Calculated properties

Compound	Space group	Case	Theory	Result
Ag8Cd3MnS4SiSn3Te12	Pm	-	r²SCAN+rVV10	net magnetization 0.00 μB/atom
RbLi2Ga2(BO3)3	P2/c	at 600 K	r2SCAN	lattice thermal conductivity along the c axis 1.1 W/m·K